matlockite-type BaClF (P4/nmm) by GGA-PBE => unit cell volume (Z = 2) 143.9 Å³
orthorhombic NbV₂C (Cmcm) by r²SCAN+SOC => unit cell volume 189.5 Å³, number of atoms in the cell 16, volume per atom 11.84 Å³